First-principles data

C5H12MnN2O9 (P-1) by r²SCAN+U+rVV10 -> elastic constant C45 0.0 GPa, elastic constant C46 -2.3 GPa, elastic constant C56 -3.2 GPa
orthorhombic EuInI3 (Cmcm) by r²SCAN+rVV10 -> site-projected magnetic moment of Eu 6.92 Bohr magnetons